Simulation summary

[r²SCAN] CrB-type GaLa, elements: metals (remark: another defect is cheaper): minimum swap energy ΔE_swap over pairs of unlike atoms = 3.41 eV
[r²SCAN] PtDySi (Pnma): calculated density = 11.54 g/cm^3, energy above the convex hull of competing phases = 9 meV per atom, electronic density of states at the Fermi level N(EF) = 0.41 per eV per atom
[optB88-vdW] Hg3Tl2Te4 (C2/c): unit cell dimension a = 12.935 Å, cell length b = 7.537 Å, unit cell dimension c = 14.054 Å, lattice parameter β = 118.05 deg
[HSE] NpTl4F10 (C2/m): calculated energy band gap = 0.8 eV
[r²SCAN] GaRh2B2 (I4/mmm): Drude plasma frequency = 4.34 eV, root-mean-square Fermi velocity = 4.94 ×10⁵ m/s, ρλ = 13.6 ×10⁻¹⁶ Ω m², min. plasma freq. = 2.71 eV, maximum Drude plasma frequency = 4.96 eV, ρλ product along the best axis = 10.3 ×10⁻¹⁶ Ω m²
[r²SCAN+rVV10] Sr2GeS4 (Ama2) (remark: without LO-TO splitting): highest phonon wavenumber at q = 0 (without LO–TO splitting) = 397 1/cm
[r²SCAN] BiYSr2O6 (P2_1/c): upper limit of the phonon spectrum = 666 1/cm, average phonon frequency ⟨ω⟩ = 284 1/cm, Debye temperature from the mean phonon frequency = 544 K, max. phononic bandgap width = 86 1/cm, zero-point vibrational energy = 52.7 meV per atom, cV(298 K) = 0.365 J/(g K)
[r²SCAN] SeO2 (selenium dioxide) (Pbcm): E_form = -0.7 eV/atom [measured: SeO2 (P42/mbc): formation enthalpy -0.778 eV/atom (298 K)]
[r²SCAN] BiTi2Sb3 (Fmm2): shear elastic modulus = 49.4 GPa, elastic modulus = 125 GPa, Poisson's ratio = 0.27, calculated density = 8.31 g/cm^3, bulk modulus = 89.9 GPa, universal anisotropy index A^U = 0.42
[r²SCAN+rVV10] ZnCdTeSe (Cc): compression modulus = 53 GPa
[r²SCAN] Ag4SeO4I2 (Pna2_1): EFG Vzz (Se) = 3.19 ×10²¹ V/m², EFG asymmetry parameter η at the Se site = 0.34
[r²SCAN+U] eldfellite (sodium iron(III) sulfate), at T = 300 K: 100 × F_cubic/F_harmonic at classical thermal displacements = 13